We ran PET-OMat-S (machine-learned potential) on monoclinic VRh (P2/m) and found that its lowest optical phonon at the zone centre (negative if imaginary) is 112.1 cm⁻¹. We ran HSE06+D3(BJ) on triclinic HgGaBr4 (P-1) (on the lattice of HgGaCl4) and found that its lowest optical phonon at the zone centre (negative if imaginary) is 23.53 cm⁻¹. We ran DFT-HSE06 on the C_O-H_i complex in monoclinic ZrO2 (remark: C_O–H_i(+5) may not be converged) and found that its net spin moment (charge +5) is 0 μB. We ran DFT-HSE06 on monoclinic MgSe2 (C2/m) and found that its computed band gap is 0.8 eV. When hexagonal HfSe (P-6m2) is calculated with DFT-PBEsol, the density of states within about 0.2 eV of the Fermi level is 0.077 states/eV per atom, the shear modulus (Hill average) is 85.17 GPa, the Young's modulus (Hill average) is 213.0 GPa, the elastic constant C11 is 208.6 GPa, the elastic constant C12 is 87.59 GPa and the elastic constant C13 is 111.5 GPa. When Ga2Se5 (I4/m) is calculated with DFT-r2SCAN, the computed band gap is 1.9 eV. When monoclinic LiEu2Si3 (C2/m) is calculated with DFT-r2SCAN, the electrons per atom (filled shells, Eu 5d) is 1.8, the band centre from the Fermi level (filled shells, Eu 5d) is -2.63 eV, the electrons per atom (filled shells, Eu 4f) is 6.8, the band centre from the Fermi level (filled shells, Eu 4f) is -0.34 eV, the electrons per atom (filled shells, Si 3p) is 3.0 and the band centre from the Fermi level (filled shells, Si 3p) is -2.70 eV. We ran DFT-r2SCAN on Ba2CuF6 (Cmce) (at 300 K) and found that its frequency below which heat is carried in 100 nm grains (50%) is 57 cm-1 and its frequency below which heat is carried in 100 nm grains (90%) is 265 cm-1. We ran r2SCAN with HSE06 band edges on the Li_Zn defect in tetragonal AgZn2AlS4 (I-42m) (in the growth that favours it most) and found that its formation energy with Fermi level in mid gap is -0.10 eV. We ran r2SCAN+rVV10 on trigonal BaCaAg2As2 (P-3m1) and found that its nearest neighbours (Ag–As) is 2.62 Å, its nearest neighbours (Ca–Ag) is 3.14 Å and its nearest neighbours (Ba–As) is 3.43 Å. When Ni5Pt2Cu2 (C2/m) is calculated with DFT-r2SCAN, the plasma frequency is 4.86 eV, the rms Fermi velocity is 3.41 ×10⁵ m/s, the resistivity times mean free path is 10.2 ×10⁻¹⁶ Ω m², the lowest plasma frequency is 4.44 eV, the highest plasma frequency is 5.30 eV and the resistivity times mean free path along best axis is 8.59 ×10⁻¹⁶ Ω m². We ran r2SCAN+rVV10 on monoclinic SrYCuTe3 (P2_1/m) and found that its energy above hull is 15 meV/atom, its cohesive energy is 4.39 eV/atom, its density is 5.65 g/cm³ and its formation energy with spin-orbit coupling is -1.394 eV/atom. We ran DFT-r2SCAN on Na6CdF12 (R-3) and found that its magnetisation is 0.18 T and its spin polarisation at Fermi level is -100 %. We ran r2SCAN+rVV10 on monoclinic SrLaN4 (C2) and found that its work of adhesion to Cu(111) by r2SCAN+rVV10 is 1.34 J/m². When holes in CsZn2(BO3)Cl2 (R32) is calculated with HSE06 + SOC, the highest power factor over relaxation time (300 K) is 12 ×10¹⁰ W/(m K² s), the highest power factor over relaxation time (600 K) is 18 ×10¹⁰ W/(m K² s) and the highest power factor over relaxation time (900 K) is 19 ×10¹⁰ W/(m K² s). We ran r2SCAN+rVV10 on GdHBr (R-3m) and found that its largest atomic moment is 6.90 μB, its magnetisation is 0.00 T, its size of the spin polarisation at Fermi level is 0.00 % and its lead of parallel spins over the best other order is -30 meV per magnetic atom. When monoclinic C13H11BrO2 (P2_1) is calculated with r2SCAN+rVV10, the gap slope with pressure is -56.0 meV/GPa, the computed gap slope with log volume is 0.70 eV, the computed least direct gap slope with log volume is 0.74 eV and the hydrostatic bulk modulus is 12.5 GPa. When monoclinic CuAuS4 (P2/c) is calculated with HSE06 + SOC, the undoped Seebeck coefficient (best conducting, 600 K) is -51 μV/K, the undoped Seebeck coefficient (best conducting, 900 K) is 26 μV/K, the undoped Seebeck coefficient (second, 600 K) is -82 μV/K, the undoped Seebeck coefficient (second, 900 K) is -65 μV/K, the undoped Seebeck coefficient (third, 600 K) is 191 μV/K and the undoped Seebeck coefficient (third, 900 K) is 162 μV/K. When conduction-band electrons in rhombohedral Zn3GaB6PO12 (R3m) is calculated with HSE06 + SOC, the Seebeck coefficient at 300 K (doping 1e+18 per cm³) is -423 μV/K, the Seebeck coefficient at 300 K (doping 1e+19 per cm³) is -232 μV/K, the Seebeck coefficient at 300 K (doping 1e+20 per cm³) is -81 μV/K and the Seebeck coefficient at 300 K (doping 1e+21 per cm³) is -33 μV/K. We ran HSE06 + SOC on p-type carriers in orthorhombic Ca2ZrO4 (Pbam) and found that its highest power factor over relaxation time (300 K) is 14 ×10¹⁰ W/(m K² s), its highest power factor over relaxation time (600 K) is 24 ×10¹⁰ W/(m K² s) and its highest power factor over relaxation time (900 K) is 28 ×10¹⁰ W/(m K² s). We ran r2SCAN+rVV10 on FrBiPo2 (R-3m) and found that its energy above hull is 0.0 meV/atom, its density is 8.02 g/cm³ and its formation energy with spin-orbit coupling is -0.457 eV/atom. When orthorhombic MgPd2P (Pnma) is calculated with DFT-r2SCAN, the volume is 15 Å³/atom. We ran DFT-HSE06 on double perovskite Sr2AlNbO6 (-1.5% biaxial strain in the (001) plane) (remark: doubtful) and found that its hole mass (harmonic mean over directions) is 1.118 m_e. We ran DFT-r2SCAN on triclinic Ag3AlF8 (P1) and found that its volume is 16 Å³/atom. We ran DFT-HSE06 on orthorhombic La2PdSi3 (Pmm2) and found that its computed band gap is 0.0 eV. When hexagonal Sc2Fe3Pt (P6_3/mmc) is calculated with DFT-r2SCAN, the permittivity at 633 nm (ε1) is -6.2 and the permittivity at 633 nm (ε2) is 19. We ran DFT-r2SCAN on a tetragonal CoPd2Pt(100) slab (P4mm) (a half layer of CoPd termination above PdPt) and found that its surface energy is 1.9 J/m2. When orthorhombic ScPd4Pt (Cmmm) is calculated with DFT-r2SCAN, the field gradient Vzz (Sc) is -0.58 ×10²¹ V/m², the field gradient's asymmetry (Sc) is 0.14, the quadrupole coupling size (Sc) is 3.06 MHz and the highest NQR line (Sc) is 0.655 MHz. We ran r2SCAN+rVV10 on Cs2NaBiCl6 (R-3) and found that its mean Bader basin volume (Cs) is 39.5 Å³, its mean Bader basin volume (Na) is 8.6 Å³, its mean Bader basin volume (Bi) is 19.4 Å³ and its mean Bader basin volume (Cl) is 34.1 Å³. When monoclinic Ba6SbB3S12 (P2_1/c) is calculated with SCAN, the lattice constant a is 12.951 Å, the lattice constant b is 21.226 Å, the lattice constant c is 8.469 Å and the cell angle β is 101.84 degrees. We ran DFT-r2SCAN on Hf2V3Ir (R-3m) and found that its plasma energy is 3.1 eV, its root mean square Fermi speed is 0.40 ×10⁶ m/s, its states of both spins at Fermi level is 0.38 per eV per atom, its electron phonon coupling lambda is 0.16, its transport electron phonon coupling is 0.16 and its phonon energy below which half of the transport coupling lies is 28 meV. We ran DFT-PBEsol on orthorhombic Zr2Nb2CO3 (Cmmm) and found that its lowest optical phonon at the zone centre (negative if imaginary) is -233.1 cm⁻¹.